Simulation summary

* Al(110)/La2Si2O7(011), fit 3: r²SCAN+rVV10 shortest distance across the interface 1.80 Å, interface dipole Δ 2.50 eV
* Sb(0001)/PbSe(111): r²SCAN+rVV10 shortest distance across the interface 3.38 Å, interface dipole Δ 0.39 eV
* Cr(110)/tetragonal PbTiO3(210): r²SCAN+rVV10 shortest distance across the interface 1.98 Å, interface dipole Δ 1.45 eV
* ZrTe(10-10)/SiS2(010): r²SCAN+rVV10 shortest distance across the interface 3.87 Å, interface dipole Δ 0.24 eV
* MgGeP2(110)/BaAu2P4(001): r²SCAN+rVV10 shortest distance across the interface 2.18 Å
* ZrS(001)/cubic ZnS(100): r²SCAN+rVV10 shortest distance across the interface 2.49 Å, interface dipole Δ -0.742 eV
* Hf5Ge3(10-10)/BeTe(110): r²SCAN+rVV10 shortest distance across the interface 2.41 Å, interface dipole Δ -0.255 eV
* ZrRu(111)/Te2O5(100): r²SCAN+rVV10 shortest distance across the interface 2.00 Å, interface dipole Δ -2.81 eV
* ScAl3(111)/CaGe2O5(100): r²SCAN+rVV10 shortest distance across the interface 1.83 Å, interface dipole Δ -0.98 eV
* IrO2(100)/AlGa3N4(010) [wurtzite (11-20)]: r²SCAN+rVV10 shortest distance across the interface 1.49 Å, interface dipole Δ 1.40 eV
* Ag3Sn(001)/AgCu2PS4(110): r²SCAN+rVV10 shortest distance across the interface 2.69 Å, interface dipole Δ -0.24 eV
* Sc2C(10-10)/Bi4Ge3O12(110): r²SCAN+rVV10 shortest distance across the interface 1.97 Å, interface dipole Δ -1.45 eV
* Zr2InN(0001)/Zn2SnO4(010) [spinel (110)]: r²SCAN+rVV10 shortest distance across the interface 1.98 Å, interface dipole Δ 0.47 eV
* Ti5Si4(001)/BaHCl(001): r²SCAN+rVV10 shortest distance across the interface 2.40 Å, interface dipole Δ 0.72 eV
* CuTe(001)/AlF3(0001): r²SCAN+rVV10 shortest distance across the interface 3.27 Å, interface dipole Δ -0.01 eV
* P63/mmc Ti(10-11) on I-42d AgInSe2(103): r²SCAN+rVV10 shortest distance across the interface 2.48 Å, interface dipole Δ -1.70 eV